DFT results

r2SCAN+rVV10 run on KGaGe [P63/mmc] finished: V/N = 27.4 Å3/atom
PBE run on Na2CuH3 [P-62m] finished: V/N = 12.4 Å3/atom
r2SCAN+rVV10 run on CsKAsP2 [Fmmm, No. 69] finished: V/N = 33.0 Å3/atom
HSE06 run on CsCdP [Cmcm, No. 63] finished: V/N = 38.7 Å3/atom